Calculated properties

With WC, we obtain for V in Im$\bar{3}$m, no. 229 a unit-cell volume (2 atoms) of 26.18 Å³. With r2SCAN+rVV10, we obtain for ScBN2 in R3m a unit-cell volume (hexagonal axes, Z = 3) of 119.9 Å³ and a volume per atom of 9.991 Å³. With DFT (PBEsol), we obtain for the Mg-Pb compound MgPb in Pmma, no. 51 a unit-cell volume of 100.4 Å³ and a number of atoms in the cell of 4. With r2SCAN+rVV10, we obtain for LiAg3Si2O6 in Pc a unit-cell volume of 298.3 Å³, a number of formula units Z of 2 and a volume per atom of 12.43 Å³. With r2SCAN+rVV10, we obtain for BaSnO in P4/nmm a unit-cell volume of 143.2 Å³ and a number of formula units Z of 2. With AM05, we obtain for TiPtSi (titanium platinum silicide) in P$\bar{6}$2m, no. 189 a unit-cell volume (Z = 3) of 130.7 Å³. Calculations on In$_{4}$AlN$_{5}$ (indium aluminum nitride) in I$\bar{4}$m2, no. 119 with DFT (r2SCAN) yield a unit-cell volume of 292.0 Å³ and a number of formula units Z of 2. With DFT (PBEsol), we obtain for the Co-Ni-Al compound CoNiAl$_{2}$ in Pmma, no. 51 a unit-cell volume (8 atoms) of 92.05 Å³ and a volume per atom of 11.51 Å³. Calculations on the Nb-Al compound Nb$_{2}$Al in P6$_{3}$/mmc, no. 194 with DFT (r2SCAN) yield a unit-cell volume of 103.1 Å³ and a number of atoms in the cell of 6. With DFT (r2SCAN), we obtain for the Mn-Fe compound MnFe$_{2}$ in Cmcm, no. 63 a unit-cell volume (12 atoms) of 153.7 Å³ and a volume per atom of 12.81 Å³. With DFT (r2SCAN), we obtain for BaLa$_{2}$Si$_{6}$ (barium lanthanum silicide) in P6/mmm, no. 191 a unit-cell volume of 205.3 Å³ and a number of atoms in the cell of 9. With PET-OMAD-S (machine-learned potential), we obtain for NbIn3 in Fm-3m a unit-cell volume (16 atoms) of 346.3 Å³ and a volume per atom of 21.64 Å³. Calculations on the Ti-In compound TiIn$_{6}$ in Fm$\bar{3}$m, no. 225 with DFT (r2SCAN) yield a unit-cell volume (Z = 4) of 676.9 Å³. Calculations on MgFeTe$_{2}$ (magnesium iron telluride) in P$\bar{4}$m2, no. 115 with MACE-MPA-0 (machine-learned potential) (remark: not the ground state) yield a unit-cell volume of 125.4 Å³ and a number of atoms in the cell of 4. Calculations on InAlPSb in Pmm2 with DFT-LDA yield a unit-cell volume of 105.2 Å³, a number of formula units Z of 1 and a volume per atom of 26.31 Å³. With vdW-DF, we obtain for MgGe$_{2}$Br$_{6}$ in P$\bar{3}$m1, no. 164 a unit-cell volume of 278.0 Å³ and a number of formula units Z of 1. Calculations on the Co-Ni-Cu-Sn compound CoNi$_{3}$Cu$_{2}$Sn$_{6}$ in P$\bar{3}$m1, no. 164 with SevenNet-l3i5 (machine-learned potential) yield a unit-cell volume (12 atoms) of 213.5 Å³. Calculations on AgBiOCl$_{2}$ in Cmcm, no. 63 with rev-vdW-DF2 yield a unit-cell volume (20 atoms) of 421.0 Å³. Calculations on NiSc6Cl10 in P-1 with r2SCAN+rVV10 yield a unit-cell volume of 385.0 Å³ and a number of formula units Z of 1. With hybrid DFT (HSE06), we obtain for GaScIn$_{2}$N$_{4}$ (gallium scandium indium nitride) in I$\bar{4}$m2, no. 119 a unit-cell volume of 184.5 Å³ and a number of formula units Z of 2. With PET-OMat-S (machine-learned potential), we obtain for Ca$_{3}$V$_{2}$O$_{7}$ (calcium vanadium oxide) in I4/mmm, no. 139 a unit-cell volume of 290.5 Å³ and a number of formula units Z of 2. With DFT (PBEsol), we obtain for SrCaAg2P2 in P-3m1 a unit-cell volume of 127.8 Å³ and a number of atoms in the cell of 6. With PET-OMat-S (machine-learned potential), we obtain for La$_{4}$Ti$_{3}$O$_{12}$ (lanthanum titanium oxide) in R$\bar{3}$, no. 148 a unit-cell volume (hexagonal axes) of 716.6 Å³ and a number of atoms in the cell of 57. Calculations on the Ni-In compound NiIn$_{3}$ in C2/m, no. 12 with vdW-DF-cx yield a unit-cell volume (Z = 2) of 167.1 Å³ and a volume per atom of 20.89 Å³. With hybrid DFT (HSE06), we obtain for the Mg-Zr-Al compound MgZr$_{2}$Al in P4/mmm, no. 123 a unit-cell volume (4 atoms) of 81.53 Å³. Calculations on quartz-type GaPO$_{4}$ with SevenNet-l3i5 (machine-learned potential) yield a unit-cell volume (18 atoms) of 244.4 Å³. With HSEsol, we obtain for BaLaLuO$_{4}$ (barium lanthanum lutetium oxide) in Pnma, no. 62 a unit-cell volume (28 atoms) of 459.2 Å³. With DFT (r2SCAN), we obtain for BaTh2C2N6 in R-3m, #166 a unit-cell volume (hexagonal axes, 33 atoms) of 577.5 Å³. With DFT (PBEsol), we obtain for MgAgP (magnesium silver phosphide) in F$\bar{4}$3m, no. 216 a unit-cell volume of 221.7 Å³, a number of formula units Z of 4 and a volume per atom of 18.47 Å³. Calculations on Cs$_{3}$Co$_{2}$O$_{5}$ (cesium cobalt oxide) in Cm, no. 8 with r2SCAN+U yield a unit-cell volume (20 atoms) of 482.6 Å³. Calculations on TiNb$_{2}$GeC$_{2}$ in P6$_{3}$/mmc, no. 194 with DFT (r2SCAN) yield a unit-cell volume of 154.6 Å³, a number of atoms in the cell of 12 and a volume per atom of 12.88 Å³. With DFT (PBE), we obtain for Tm2MgS4 in Fd-3m a unit-cell volume (56 atoms) of 1352 Å³ and a volume per atom of 24.15 Å³.